First-principles data

optB88-vdW run on AuI (P4_2/ncm) finished: unit cell volume (8 atoms) = 265.1 Å³
r2SCAN run on Na2(OH)Cl (P21/m) finished: unit cell volume = 150.6 Å³, number of formula units Z = 2
r2SCAN+rVV10 run on IBr3Cl2 (C2/c) finished: unit cell volume (24 atoms) = 774.0 Å³
HSE06 run on Cd4ZnO5 (R-3m) finished: unit cell volume (hexagonal axes) = 370.2 Å³, number of formula units Z = 3, volume per atom = 12.34 Å³